Calculated properties

With RPBE, we obtain for Mo in Im-3m a unit-cell volume of 31.95 Å³ and a number of atoms in the cell of 2. Calculations on K2PtC6N6 in P-31m with DFT-r2SCAN yield a unit cell volume of 318.9 Å³ and a number of formula units Z of 1. Calculations on Ba<sub>3</sub>Sc<sub>8</sub>In<sub>3</sub>S<sub>16</sub> in R-3m with r²SCAN+rVV10 yield a unit cell volume (hexagonal axes) of 2154 Å³ and a number of atoms in the cell of 90. Calculations on Ta<sub>22</sub>TlGa<sub>5</sub>SnC<sub>16</sub> in R3m with DFT-r2SCAN yield a unit-cell volume (hexagonal axes) of 1787 Å³ and a number of atoms in the cell of 135. Calculations on TiMoC in P3m1 with DFT-PBEsol yield a unit-cell volume of 36.91 Å³ and a number of atoms in the cell of 3. Calculations on KHf<sub>4</sub>Si<sub>6</sub>Te<sub>2</sub> in Cmmm with r²SCAN+rVV10 yield a unit cell volume (26 atoms) of 514.3 Å³. Calculations on CuCo<sub>2</sub>S<sub>3</sub> in Imm2 with DFT-r2SCAN yield a unit cell volume (Z = 2) of 207.6 Å³. With r²SCAN+rVV10, we obtain for LiBeF3 in Cc a conventional cell volume (20 atoms) of 230.2 Å³. With rigid-ion Morse (force field), we obtain for SnGeO<sub>4</sub> in Cmmm a unit-cell volume of 127.6 Å³ and a number of formula units Z of 2. Calculations on Ti<sub>2</sub>TaMoRh<sub>2</sub> in P4mm with DFT-PBEsol yield a unit cell volume of 91.50 Å³ and a number of atoms in the cell of 6. Calculations on FeCoNi in C2/m with MEAM (force field) yield a unit cell volume of 135.8 Å³, a number of formula units Z of 4 and a volume per atom of 11.32 Å³. With PET-OMAD-S (machine-learned potential), we obtain for Ba<sub>2</sub>HgP<sub>2</sub> in Cmc2<sub>1</sub> a cell volume V of 592.8 Å³ and a number of atoms in the cell of 20. Calculations on Sr<sub>2</sub>TeSe in P4/mmm with DFT-PBEsol yield a volume of the conventional unit cell of 118.7 Å³ and a number of formula units Z of 1. With r²SCAN+rVV10, we obtain for LiGeSbTe<sub>3</sub> in Cm a unit cell volume of 333.8 Å³, a number of atoms in the cell of 12 and a volume per atom of 27.82 Å³. Calculations on As2TeSe2 in Cm with r²SCAN+D4 yield a cell volume (10 atoms) of 295.3 Å³. Calculations on orthorhombic LiGaS<sub>2</sub> with DFT-r2SCAN yield a conventional cell volume of 321.0 Å³ and a number of atoms in the cell of 16. Calculations on MoSi2-type Zr<sub>2</sub>Pd in I4/mmm with DFT-r2SCAN yield a unit cell volume (Z = 2) of 120.1 Å³ and a volume per atom of 20.02 Å³. Calculations on Zn<sub>3</sub>SeTe<sub>2</sub> in C2/m with DFT-PBEsol yield a unit-cell volume of 511.2 Å³, a number of atoms in the cell of 24 and a volume per atom of 21.30 Å³. With DFT-r2SCAN, we obtain for Sr<sub>16</sub>Al<sub>24</sub>O<sub>49</sub>Se<sub>3</sub> in F-43m a unit cell volume of 6359 Å³ and a number of formula units Z of 4. With r²SCAN+D3(BJ)-ATM, we obtain for BaSrLa<sub>4</sub>Cd<sub>2</sub>O<sub>10</sub> in I422 a unit cell volume (36 atoms) of 577.4 Å³. Calculations on Ba2CuSi2O7 in P-421m with MACE-MPA-0 (machine-learned potential) yield a volume of the unit cell of 380.3 Å³, a number of formula units Z of 2 and a volume per atom of 15.85 Å³. Calculations on Ba<sub>3</sub>Sr<sub>4</sub>O<sub>7</sub> in C2/m with DFT-HSE06 yield a volume of the conventional unit cell of 527.0 Å³ and a number of atoms in the cell of 28. Calculations on MoWTl<sub>2</sub>O<sub>8</sub> in Cmmm with PET-OMat-S (machine-learned potential) yield a conventional cell volume of 329.4 Å³ and a number of formula units Z of 2. Calculations on SrMg6Zn4 in P-6m2 with r²SCAN+rVV10+SOC yield a unit cell volume of 230.2 Å³ and a number of atoms in the cell of 11. Calculations on RbAgCl<sub>3</sub> in C2/c with DFT-PBEsol yield a volume of the conventional unit cell of 599.6 Å³ and a number of formula units Z of 4. Calculations on ordered PtTe<sub>0.5</sub>S<sub>1.5</sub> in P-3m1 with rVV10 yield a volume of the unit cell (12 atoms) of 258.7 Å³ and a volume per atom of 21.56 Å³. Calculations on AgBiOTe in P4/nmm with r²SCAN+rVV10 yield a volume of the unit cell of 166.9 Å³, a number of atoms in the cell of 8 and a volume per atom of 20.86 Å³. Calculations on CsNO<sub>2</sub> in Imm2 with rVV10 yield a volume of the conventional unit cell (Z = 2) of 195.7 Å³. With DFT-r2SCAN, we obtain for Hf<sub>3</sub>SnC in Cmcm a volume of the conventional unit cell of 363.6 Å³ and a number of formula units Z of 4. With rev-vdW-DF2, we obtain for Hg3SiS2F6 in P-3m1 a unit cell volume (12 atoms) of 212.7 Å³. Calculations on CsMn<sub>2</sub>PdBr<sub>8</sub> in P-1 with r²SCAN+U+rVV10 yield a volume of the conventional unit cell (Z = 1) of 358.9 Å³ and a volume per atom of 29.91 Å³. With SevenNet-l3i5+D3(BJ) (machine-learned potential), we obtain for cubic perovskite PbTiO<sub>3</sub> a unit cell volume (Z = 1) of 61.38 Å³.